Calculated properties

- AuRb2I3Br2 in P-1: DFT (PBEsol) volume of the conventional unit cell 317.8 Å³, number of atoms in the cell 8
- Zn3Ru2CuTi6 in Cmmm: r2SCAN meta-GGA volume of the conventional unit cell 355.6 Å³, number of formula units Z 2
- Si2Te in Cmcm: r2SCAN+rVV10 volume of the conventional unit cell 310.8 Å³, number of formula units Z 4
- Hf2ScB6 in P6/mmm: DFT (PBEsol) volume of the conventional unit cell (9 atoms) 87.63 Å³
- Ag3P11 in Cm: r2SCAN meta-GGA volume of the conventional unit cell 575.1 Å³, number of formula units Z 2
- Pd5V in Cmmm: r2SCAN meta-GGA volume of the conventional unit cell 175.9 Å³, number of atoms in the cell 12
- SrInBi2 in P4/mmm: r2SCAN meta-GGA volume of the conventional unit cell (Z = 1) 125.2 Å³
- willemite-II Si3N4: PET-MAD-S 1.6 (machine-learned potential) volume of the conventional unit cell 267.8 Å³, number of formula units Z 4
- MgKAsO4 in I-4: HSE06 hybrid DFT volume of the conventional unit cell (14 atoms) 248.8 Å³, volume per atom 17.77 Å³
- Bi2LaS4Br in C2/m: r2SCAN+rVV10 volume of the conventional unit cell (16 atoms) 420.3 Å³
- C4H8N2O2Te in P-1: HSE06+D3 volume of the conventional unit cell (Z = 2) 358.0 Å³
- SnSi2C3 in P3m1: DFT (PBE) volume of the conventional unit cell 76.45 Å³, number of atoms in the cell 6
- PbK2I4 in C2/m: PBE0 volume of the conventional unit cell 632.7 Å³, number of atoms in the cell 14
- InGa3N3As in P3m1: DFT (PBE) volume of the conventional unit cell (Z = 1) 124.1 Å³
- SnVTi2C2Sb in P3m1: r2SCAN meta-GGA volume of the conventional unit cell 112.3 Å³, number of atoms in the cell 7
- ThMgBr6 in P-31m: BEEF-vdW volume of the conventional unit cell (Z = 1) 308.7 Å³
- SrV2O6 in I4/mmm: r2SCAN+rVV10 volume of the conventional unit cell 229.9 Å³, number of atoms in the cell 18, volume per atom 12.77 Å³
- Tl2MoBr5I in I4mm: r2SCAN meta-GGA volume of the conventional unit cell 594.6 Å³, number of atoms in the cell 18
- SnHf2Mg4SiN8 in P1: DFT (PBE) volume of the conventional unit cell 212.7 Å³, number of formula units Z 1
- In2Te3 in C2/m: r2SCAN+D3(BJ)-ATM volume of the conventional unit cell (Z = 4) 725.0 Å³, volume per atom 36.25 Å³
- CdCs2IBr3 in P21/m: r2SCAN+rVV10 volume of the conventional unit cell (14 atoms) 579.3 Å³
- Li5PO in P4/mmm: HSE06 hybrid DFT volume of the conventional unit cell 76.52 Å³, number of formula units Z 1
- scheelite-type BiLiF4: HSE06 hybrid DFT volume of the conventional unit cell (Z = 4) 314.6 Å³
- PdAg in Fd-3m: EAM (force field) volume of the conventional unit cell 502.0 Å³, number of atoms in the cell 32